First-principles data

formula	symmetry	method	site-projected magnetic moment of Cr [Bohr magnetons]	site-projected magnetic moment of Te [Bohr magnetons]
Cr₂ZnTe₄	Fd3̄m	r2SCAN+rVV10	3.11	-0.11